First-principles data

ilmenite-type sodium manganese trichloride, (10-11) face, 10.8 Å film; r2SCAN+rVV10 (remark: doubtful: the result may have an error that comes from the set-up or the analysis); largest spin moment on one atom 4.553 μB
InPt2SbTi2 (space group I-42d); DFT-r2SCAN; powder d 36.6 pm/V; largest d with pump and harmonic polarised alike 50.0 pm/V; Miller ratio 0.006 pm/V
C2NiPa2 (space group I4/mmm); DFT-r2SCAN; plasma frequency 3.33 eV; rms Fermi velocity 3.75 ×10⁵ m/s; resistivity times mean free path 17.9 ×10⁻¹⁶ Ω m²; lowest plasma frequency 2.09 eV; highest plasma frequency 3.80 eV; resistivity times mean free path along best axis 14.6 ×10⁻¹⁶ Ω m²
amorphous Si38H29C21N12 (ρ = 2.510 g/cm³); r2SCAN with HSE06's shift (remark: a learned potential made the glass; this method failed a lab check: refractive index); refractive index at 633 nm 2.394
KNaS (space group Pnma); GW (G0W0 from r2SCAN); calculated band gap 4.68 eV
As4Ba2Cd2U (space group C2/m); r2SCAN+rVV10; volume 27.6 Å³/atom
FFeO3Sn (space group Amm2); r2SCAN+U; net moment 0.00 μB/atom
CeLi2N2 (space group P-3m1), at 300 K; DFT-r2SCAN; lattice thermal conductivity 7.6 W/(m K); isotopically pure lattice thermal conductivity 7.6 W/(m K); lattice thermal conductivity in 100 nm grains 5.2 W/(m K); lattice thermal diffusivity 2.8 mm²/s; isochoric heat capacity 2.73 MJ/(m³ K); heat capacity weighted anharmonic linewidth percent of frequency 4.9
F2O3PY3Zn (space group R-3m); DFT-r2SCAN; shear modulus 66 GPa; Young's modulus 169 GPa
Mo2PdRh (space group P4/mmm); DFT-r2SCAN; resistivity times mean free path along worst axis 12.6 ×10⁻¹⁶ Ω m²
B4Co4Lu (space group P4_2/nmc); DFT-r2SCAN; quadrupole coupling size (Co) 19.3 MHz; highest NQR line (Co) 4.09 MHz; field gradient Vzz (B) -0.59 ×10²¹ V/m²; field gradient's asymmetry (B) 0.45; quadrupole coupling size (B) 0.579 MHz; highest NQR line (B) 0.299 MHz
Cu2HgSeSiTe3 (space group Cm), vacant copper site; DFT-HSE06; transition level above valence band (0/-1) 0.02 eV; transition level below conduction band (0/-1) 0.68 eV